According to Meep, on PBEsol, V12Ge3Sb (Pmmm) (gap: HSE06) has a mask's best-focus shift between two pitches of 6.2 nm and a contrast of the reticle's dense line/space pattern of 94.7 %.
At the r²SCAN level, ZrTiPdCu (P4mm) shows a G-modulus of 59.5 GPa, a Young modulus of 156 GPa, a Poisson's ratio of 0.31, a crystal density of 7.82 g/cc, a K of 140 GPa and an elastic anisotropy index Aᵁ of 0.60.
At the r²SCAN level, O3-NaTiO2 shows a formation enthalpy of -2.73 eV per atom.
According to r²SCAN, MgTi2Rh5B2 (P4/mbm) has a shortest Rh–B distance of 2.13 Å, a shortest Ti–B distance of 2.59 Å and a shortest Mg–Rh distance of 2.60 Å.